Calculated properties

We ran r²SCAN+rVV10 on La$_{2}$Se$_{2}$S (Cmc2$_{1}$, no. 36) and found that its E$_{f}$ is -2.34 eV/atom.
When NiBiSb (Pmn2$_{1}$, no. 31) is calculated with r2SCAN, the maximum ρλ over the transport axes is 16.7 ×10⁻¹⁶ Ω m².
When CoBiS (Pmn2$_{1}$, no. 31) is calculated with PET-OMat-S (machine-learned potential), the lowest zone-center optical phonon frequency (negative if imaginary) is 82.65 cm⁻¹.
When ScAuS$_{2}$ (P3m1, no. 156) is calculated with PBEsol, the lowest zone-center optical phonon frequency (negative if imaginary) is -45.76 cm⁻¹.
We ran PET-OMat-S (machine-learned potential) on Pu2Ni (P-62m) (remark: not the ground state) and found that its bulk modulus B$_{0}$ is 56 GPa.
When Fr2MnTiS4 (Fddd) is calculated with r²SCAN+rVV10, the 3d orbital population per Mn atom (occupied states) is 5.3, the VBM-referenced center of mass of the occupied Mn 3d partial DOS is -2.66 eV, the 3d orbital population per Ti atom (occupied states) is 2.7, the 3p orbital population per S atom (occupied states) is 4.9 and the VBM-referenced center of mass of the occupied S 3p partial DOS is -2.38 eV.
When Nb$_{2}$PtS$_{6}$ (C2/m, no. 12) is calculated with r²SCAN+rVV10, the unscreened free-carrier plasma energy ħω_p is 2.21 eV, the minimum unscreened ħω_p over polarizations is 0.21 eV, the first (lowest) plasmon energy is 21.95 eV, the solar absorptance at zero transmittance is 66 %, the VLT (10 nm film) is 45 % and the width of the energy range where the principal components of Re ε differ in sign is 0.63 eV.
When In$_{3}$AsSe$_{3}$ (Cm, no. 8) is calculated with r²SCAN+rVV10, the calculated VBM–CBM gap is 0.44 eV.
When C20H24N2O6S2 (P-1) is calculated with r²SCAN+rVV10, the S quadrupolar coupling magnitude is 10.0 MHz and the highest NQR transition frequency for S is 5.09 MHz.
When Hf$_{6}$C$_{2}$N$_{3}$ (P$\bar{3}$1m, no. 162) is calculated with r2SCAN, the E$_{f}$ is -1.40 eV/atom.
We ran r²SCAN's bands fitted to HSE06's (with spin-orbit coupling) on rocksalt scandium nitride (temperature: 300, bands: hse06, carriers: holes, doping: 19) and found that its HSE06+SOC band gap of the bands used is 0.89 eV.
When Au$_{3}$GaAl$_{2}$ (P2$_{1}$/m, no. 11) is calculated with r2SCAN, the bulk modulus B$_{0}$ is 112 GPa.
We ran HSE06 on the aluminum–copper complex ($\mathrm{Al_{Si}}$–$\mathrm{Cu_{i}}$) in quartz (silica) (P3$_{2}$21, no. 154) (remark: the host may rearrange around Al_Si–Cu_i(-2); shallow levels aren't counted) and found that its minimum stable defect charge q is -2 e.
We ran r²SCAN+rVV10 on AgScTe$_{2}$ (R3m, no. 160) (remark: without LO-TO splitting) and found that its maximum zone-center phonon frequency (no LO-TO splitting) is 246 cm⁻¹.
We ran r2SCAN on ThAu2Si2 (I4/mmm) and found that its C$_{11}$ is 197 GPa, its C$_{12}$ is 75.8 GPa, its C$_{13}$ is 124 GPa, its C$_{33}$ is 211 GPa, its C$_{44}$ is 72.5 GPa and its C$_{66}$ is 35.0 GPa.
When BaTiGe3O9 (P-6c2) is calculated with r²SCAN shifted to the HSE06 gap, the lowest photon energy with direct absorption coefficient α$_{dir}$ ≥ 1 μm⁻¹ is 5.13 eV, the calculated onset energy in excess of the band gap E$_{g}$ is 0.11 eV, the lowest photon energy with direct absorption coefficient α$_{dir}$ ≥ 10 μm⁻¹ is 5.36 eV, the direct absorption coefficient at 589 nm is 0.00 per μm and the ideal solar conversion efficiency of a 0.5 micron thick PV cell without phonon-assisted absorption is 0.0 %.
We ran r²SCAN+rVV10 on BaB$_{2}$Se$_{6}$ (Cmce, no. 64) and found that its energy separation to the next conduction band at the CBM is 0.42 eV, its minimum splitting between the top two valence bands near the VBM is 0.35 eV, its hole effective mass in the lightest direction is 0.43 m₀, its maximum eigenvalue of the hole effective-mass tensor is 1.30 m₀, its energy separation between the VBM and the opposite-spin valence band edge is 0.00 eV and its VB1–VB2 splitting at the VBM is 0.44 eV.
We ran SevenNet-l3i5 (machine-learned potential) on Hf$_{2}$FeCo$_{2}$ (Immm, no. 71) and found that its lowest zone-center optical phonon frequency (negative if imaginary) is 81.51 cm⁻¹.
We ran r2SCAN on ReMoSe$_{4}$ (Cmm2, no. 35) and found that its density of states within about 0.2 eV of the Fermi energy is 0.459 states/eV per atom.
When Y5Ru (P4/mmm) is calculated with r2SCAN, the average Ru Bader charge is -2.35 e.
When C$_{10}$H$_{14}$ClNO$_{3}$ (P2$_{1}$, no. 4) is calculated with r²SCAN+rVV10, the modulus of rigidity is 4.5 GPa, the E is 12.1 GPa, the ν is 0.34, the crystal density is 1.43 g/cm3, the B is 13.0 GPa and the universal anisotropy factor A$_{U}$ is 0.82.
When RbAgRhF$_{6}$ (P312, no. 149) is calculated with r²SCAN shifted to the HSE06 gap, the static index of refraction (electronic only) is 1.85, the high-frequency relative permittivity is 3.43, the long-wavelength birefringence is 0.445, the birefringence at a wavelength of 589 nm is 0.317, the lowest photon energy with direct absorption coefficient α$_{dir}$ ≥ 1 μm⁻¹ is 1.51 eV and the calculated onset energy in excess of the band gap E$_{g}$ is 0.04 eV.
When electrons in Ca$_{2}$Ga$_{2}$Se$_{2}$S$_{3}$ (P$\bar{3}$m1, no. 164) is calculated with HSE06 + spin-orbit coupling, the peak τ-scaled power factor σS²/τ at 300 K is 2.4 ×10¹⁰ W/(m K² s), the peak τ-scaled power factor σS²/τ at 600 K is 6.0 ×10¹⁰ W/(m K² s) and the peak τ-scaled power factor σS²/τ at 900 K is 9.3 ×10¹⁰ W/(m K² s).
When NbCoGe (Pnma, no. 62) is calculated with r2SCAN (remark: the magnetic order is undecided), the magnetization M is 0.00 μB per atom.